Simulation summary

At the r2SCAN + SOC level, AgPF6 (silver hexafluorophosphate) in Fm-3m, #225 shows a SOC-induced valence-band spin splitting of 0.00 meV, a coefficient α of the SOC-induced valence-band spin splitting of 0.00 eV Å, a spin splitting of the conduction band of 0.00 meV and a spin-splitting parameter α of the conduction band of 0.00 eV Å.

According to r2SCAN + SOC, PdS2 (palladium disulfide) in C2/m, #12 has a SOC-induced valence-band spin splitting of 0.00 meV, a coefficient α of the SOC-induced valence-band spin splitting of 0.00 eV Å, a spin splitting of the conduction band of 0.00 meV and a spin-splitting parameter α of the conduction band of 0.00 eV Å.

At the r2SCAN + SOC level, Ba5SiO4Cl6 in C2/c, #15 shows a SOC-induced valence-band spin splitting of 0.00 meV, a coefficient α of the SOC-induced valence-band spin splitting of 0.00 eV Å, a spin splitting of the conduction band of 0.00 meV and a spin-splitting parameter α of the conduction band of 0.00 eV Å.

According to r2SCAN + SOC, ZnTeO4 in Pnc2, #30 has a SOC-induced valence-band spin splitting of 0.00 meV and a spin splitting of the conduction band of 0.00 meV.

According to r2SCAN + SOC, SrWN3 in C2/m, #12 has a SOC-induced valence-band spin splitting of 0.00 meV, a coefficient α of the SOC-induced valence-band spin splitting of 0.00 eV Å, a spin splitting of the conduction band of 0.00 meV and a spin-splitting parameter α of the conduction band of 0.00 eV Å.

According to r2SCAN + SOC, C17H13NO3 in P-1, #2 has a SOC-induced valence-band spin splitting of 0.00 meV, a coefficient α of the SOC-induced valence-band spin splitting of 0.00 eV Å, a spin splitting of the conduction band of 0.00 meV and a spin-splitting parameter α of the conduction band of 0.00 eV Å.

At the r2SCAN + SOC level, Rb8ZrMo6O24 in C2/m, #12 shows a SOC-induced valence-band spin splitting of 0.00 meV, a coefficient α of the SOC-induced valence-band spin splitting of 0.00 eV Å, a spin splitting of the conduction band of 0.00 meV and a spin-splitting parameter α of the conduction band of 0.00 eV Å.

According to r2SCAN + SOC, Cs2Ti6O13 in C2/m, #12 has a SOC-induced valence-band spin splitting of 0.00 meV, a coefficient α of the SOC-induced valence-band spin splitting of 0.00 eV Å, a spin splitting of the conduction band of 0.00 meV and a spin-splitting parameter α of the conduction band of 0.00 eV Å.

According to r2SCAN + SOC, FeSeS in P213 has a SOC-induced valence-band spin splitting of 15 meV, a coefficient α of the SOC-induced valence-band spin splitting of 0.19 eV Å and a spin splitting of the conduction band of 0.00 meV.